Simulation summary

Crystal; Space group; Method; Result; measured
trigonal SrMnPuO₆; P3̄1c; r²SCAN shifted to the HSE06 gap; "refractive index at long wavelengths 2.18; electronic permittivity 4.74; refractive index at 589 nm 2.29; birefringence at long wavelengths 0.284; birefringence at 589 nm 0.350; onset of direct absorption at 1 per μm 2.65 eV"; -
triclinic MoO(SO₄); P1̄; r²SCAN+U shifted to the HSE06 gap; "refractive index at long wavelengths 2.26; electronic permittivity 5.13; birefringence at long wavelengths 1.141; birefringence at 589 nm 0.760; onset of direct absorption at 1 per μm 1.80 eV; calculated onset above band gap 0.00 eV"; -
C6H4Cl2CuN2S; P21/m; r²SCAN+rVV10 shifted to the HSE06 gap; "refractive index at long wavelengths 2.00; electronic permittivity 4.00; refractive index at 589 nm 2.10; birefringence at long wavelengths 0.437; birefringence at 589 nm 0.505; onset of direct absorption at 1 per μm 2.73 eV"; -
tetragonal BaAu₂O₂; I4₁/amd; r²SCAN shifted to the HSE06 gap; "refractive index at long wavelengths 2.41; electronic permittivity 5.81; refractive index at 589 nm 2.57; birefringence at long wavelengths 0.001; birefringence at 589 nm 0.022; onset of direct absorption at 1 per μm 2.70 eV"; -
trigonal NiMn₂O₆; P3̄1m; r²SCAN+U+rVV10 shifted to the HSE06 gap; "refractive index at long wavelengths 2.63; electronic permittivity 6.93; refractive index at 589 nm 2.86; birefringence at long wavelengths 0.583; birefringence at 589 nm 0.701; Abbe number 7.8"; -
triclinic Li₆Ac₂O₅(O₂); P1̄; r²SCAN shifted to the HSE06 gap; "refractive index at long wavelengths 1.80; electronic permittivity 3.24; refractive index at 589 nm 1.83; birefringence at long wavelengths 0.045; birefringence at 589 nm 0.049; Abbe number 46"; -
triclinic Gd₂(C₂O₄)(HPO₃)₂·4H₂O; P1̄; r²SCAN shifted to the HSE06 gap; "refractive index at long wavelengths 1.61; electronic permittivity 2.58; refractive index at 589 nm 1.62; birefringence at long wavelengths 0.100; birefringence at 589 nm 0.107; Abbe number 60"; -
monoclinic Tl₃CeF₇; Cm; r²SCAN shifted to the HSE06 gap; "refractive index at long wavelengths 1.81; electronic permittivity 3.29; refractive index at 589 nm 1.89; birefringence at long wavelengths 0.049; birefringence at 589 nm 0.063; Abbe number 11"; -
monoclinic CaLa₃Co₂O₈; Cm; r²SCAN+U shifted to the HSE06 gap; "refractive index at long wavelengths 2.46; electronic permittivity 6.07; birefringence at long wavelengths 0.507; birefringence at 589 nm 0.727; onset of direct absorption at 1 per μm 1.78 eV"; -
monoclinic AmSiF₇; P2₁; r²SCAN shifted to the HSE06 gap; "refractive index at long wavelengths 1.47; electronic permittivity 2.16; refractive index at 589 nm 1.48; birefringence at long wavelengths 0.019; birefringence at 589 nm 0.022; Abbe number 65"; -
monoclinic LiGeVO₅; P2₁/m; r²SCAN shifted to the HSE06 gap; "refractive index at long wavelengths 1.94; electronic permittivity 3.78; refractive index at 589 nm 2.00; birefringence at long wavelengths 0.101; birefringence at 589 nm 0.126; Abbe number 22"; -
C24H24MnN6O10; P-1; r²SCAN+rVV10 shifted to the HSE06 gap; "refractive index at long wavelengths 1.74; electronic permittivity 3.04; refractive index at 589 nm 1.78; birefringence at long wavelengths 0.318; birefringence at 589 nm 0.357; Abbe number 28"; -
NaBe2InF8; C2/m; r²SCAN shifted to the HSE06 gap; "refractive index at long wavelengths 1.37; electronic permittivity 1.87; refractive index at 589 nm 1.37; birefringence at long wavelengths 0.011; birefringence at 589 nm 0.011; Abbe number 100"; -
cubic CaPtZn₄; F4̄3m; r²SCAN shifted to the HSE06 gap; "refractive index at long wavelengths 5.05; electronic permittivity 25.5; refractive index at 589 nm 5.57; onset of direct absorption at 1 per μm 1.25 eV; calculated onset above band gap 1.12 eV; onset of direct absorption at 10 per μm 1.33 eV"; -
monoclinic Na₃PtO₄; P2/c; r²SCAN shifted to the HSE06 gap; "refractive index at long wavelengths 2.61; electronic permittivity 6.81; refractive index at 589 nm 1.67; birefringence at long wavelengths 0.557; birefringence at 589 nm 1.669; onset of direct absorption at 1 per μm 1.25 eV"; -
monoclinic CuTcBr₆; C2/m; r²SCAN+rVV10 shifted to the HSE06 gap; "refractive index at long wavelengths 2.50; electronic permittivity 6.26; refractive index at 589 nm 2.85; birefringence at long wavelengths 0.105; birefringence at 589 nm 1.833; onset of direct absorption at 1 per μm 1.51 eV"; -
rhombohedral BiNi₂SbO₆; R3; r²SCAN+U shifted to the HSE06 gap; "refractive index at long wavelengths 2.21; electronic permittivity 4.88; refractive index at 589 nm 2.29; birefringence at long wavelengths 0.033; birefringence at 589 nm 0.028; Abbe number 20"; -
tetragonal Cs₂KSn₂Cl₇; I4/mmm; r²SCAN+rVV10 shifted to the HSE06 gap; "refractive index at long wavelengths 2.01; electronic permittivity 4.06; refractive index at 589 nm 2.23; birefringence at long wavelengths 0.138; birefringence at 589 nm 0.275; onset of direct absorption at 1 per μm 1.89 eV"; -
monoclinic Sb₂S₃; C2/m; r²SCAN+rVV10 shifted to the HSE06 gap; "refractive index at long wavelengths 3.03; electronic permittivity 9.20; refractive index at 589 nm 3.61; birefringence at long wavelengths 0.407; birefringence at 589 nm 0.567; onset of direct absorption at 1 per μm 1.75 eV"; "Sb2S3 (Pnma): electronic permittivity 7.2 (in the basal plane, 320 K, infrared reflectance); Sb2S3 (amorphous): refractive index 3.148 (at 633 nm, ellipsometry); Sb2S3 (stibnite, Pnma): size of the birefringence 0.22 (single crystal, at 656 nm, difference of two measured principal indices)"
orthorhombic RbBrO₄; Pnma; r²SCAN shifted to the HSE06 gap; "refractive index at long wavelengths 1.62; electronic permittivity 2.63; refractive index at 589 nm 1.64; birefringence at long wavelengths 0.014; birefringence at 589 nm 0.015; Abbe number 53"; -
monoclinic Nb₂Si₂O₈(SO₄); Cc; r²SCAN shifted to the HSE06 gap; "refractive index at long wavelengths 1.77; electronic permittivity 3.13; refractive index at 589 nm 1.81; birefringence at long wavelengths 0.041; birefringence at 589 nm 0.047; Abbe number 28"; -
monoclinic ZnInGaTe₂S₂; C2; r²SCAN+rVV10 shifted to the HSE06 gap; "refractive index at long wavelengths 2.67; electronic permittivity 7.13; refractive index at 589 nm 2.98; birefringence at long wavelengths 0.114; birefringence at 589 nm 0.173; onset of direct absorption at 1 per μm 2.24 eV"; -
wurtzite MgTe; P6₃mc; r²SCAN+rVV10 shifted to the HSE06 gap; "refractive index at long wavelengths 2.27; electronic permittivity 5.17; refractive index at 589 nm 2.41; birefringence at long wavelengths 0.017; birefringence at 589 nm 0.022; Abbe number 13"; -
rhombohedral MgNiFe₄O₈; R3m; r²SCAN+U shifted to the HSE06 gap; "refractive index at long wavelengths 2.12; electronic permittivity 4.50; refractive index at 589 nm 2.21; birefringence at long wavelengths 0.055; birefringence at 589 nm 0.071; Abbe number 16"; -
rhombohedral LaIBrF; R3m; r²SCAN shifted to the HSE06 gap+SOC; "refractive index at long wavelengths 1.99; electronic permittivity 3.94; refractive index at 589 nm 2.05; birefringence at long wavelengths 0.023; birefringence at 589 nm 0.025; Abbe number 22"; -
Sr5V2N6; C2/c; r²SCAN shifted to the HSE06 gap; "refractive index at long wavelengths 2.70; electronic permittivity 7.28; refractive index at 589 nm 2.21; birefringence at long wavelengths 0.306; birefringence at 589 nm 0.350; onset of direct absorption at 1 per μm 1.31 eV"; -
tetragonal Na₂PaCl₆; P4₂/mnm; r²SCAN+rVV10 shifted to the HSE06 gap; "refractive index at long wavelengths 1.64; electronic permittivity 2.70; refractive index at 589 nm 1.66; birefringence at long wavelengths 0.019; birefringence at 589 nm 0.020; Abbe number 46"; -
orthorhombic Li₆NiO₄; Pmmn; r²SCAN+U shifted to the HSE06 gap; "refractive index at long wavelengths 1.71; electronic permittivity 2.94; refractive index at 589 nm 1.74; birefringence at long wavelengths 0.039; birefringence at 589 nm 0.044; Abbe number 35"; -
tetragonal Cu₄TiS₄; I4̄2m; r²SCAN shifted to the HSE06 gap; "refractive index at long wavelengths 2.88; electronic permittivity 8.32; refractive index at 589 nm 3.30; birefringence at long wavelengths 0.009; birefringence at 589 nm 0.015; onset of direct absorption at 1 per μm 2.74 eV"; -
monoclinic C₁₂H₇N₂O₇Pr; Cc; r²SCAN+rVV10 shifted to the HSE06 gap; "refractive index at long wavelengths 1.93; electronic permittivity 3.73; refractive index at 589 nm 2.05; birefringence at long wavelengths 0.505; birefringence at 589 nm 0.657; Abbe number 8.1"; -
TlCdF3; R3c; r²SCAN shifted to the HSE06 gap; "refractive index at long wavelengths 1.77; electronic permittivity 3.13; refractive index at 589 nm 1.80; birefringence at long wavelengths 0.005; birefringence at 589 nm 0.005; Abbe number 32"; -
trigonal AgNb(AsO₄)₂; P3̄m1; r²SCAN shifted to the HSE06 gap; "refractive index at long wavelengths 1.94; electronic permittivity 3.75; refractive index at 589 nm 1.99; birefringence at long wavelengths 0.071; birefringence at 589 nm 0.075; Abbe number 26"; -